Y5Sb4Te [Immm] / r²SCAN+rVV10 / magnetization M 0.00 Bohr magnetons per atom
Sc3RuAg2 [P4/mmm] / HSE / lowest Γ-point phonon frequency excluding acoustic modes (imaginary reported as negative) 77.28 cm^-1
Ag2MnF6 [C2/m] / r²SCAN+U (remark: has imaginary modes) / maximum phonon frequency 647 cm^-1 / frequency of the highest longitudinal optical (LO) mode at the Γ point 633 cm^-1
Na2Ca3Cl8 [C2/m] / r²SCAN+rVV10 / stiffness coefficient c44 9.2 GPa / stiffness coefficient c55 4.8 GPa / stiffness coefficient c66 3.6 GPa / stiffness coefficient c15 7.7 GPa / stiffness coefficient c25 0.3 GPa / stiffness coefficient c35 3.9 GPa
LiAsO2 [P21/c] / r²SCAN+rVV10 / ΔE_hull 3 meV/atom / cohesion energy 4.36 eV atom⁻¹ / ρ_calc 3.60 g/cc
RhPd4Ni4 [I4/mmm], (100) face, d_slab = 7.9 Å / HSE / theoretical energy band gap 0.00 eV
TcIrSi3 [Pbcn] / r²SCAN / magnetization M 0.00 Bohr magnetons per atom
SrGaSi [P63/mmc] / r²SCAN / bulk modulus B0 58 GPa
AlAsSnSe [P3m1] / r²SCAN+D3(BJ) / lowest Γ-point phonon frequency excluding acoustic modes (imaginary reported as negative) 55.11 cm^-1
Ti2Pd3/c-BN (110) Schottky contact / r²SCAN with HSE06 band edges (remark: this method failed its lab check) / Schottky barrier height for electrons 3.20 eV / Schottky barrier height for holes 2.58 eV
La3SbO7 [Cmcm], (100) face, top layer La, then 3 O, from the bulk band edges / r²SCAN / surface ionization potential (IP) 3.04 eV
PuOBr (plutonium oxybromide) [P4/nmm], (100) face, d_slab = 8.1 Å / PBEsol+SOC / highest spin magnetic moment among all atomic sites 4.685 Bohr magnetons / magnitude of the largest atomic orbital magnetic moment 2.790 Bohr magnetons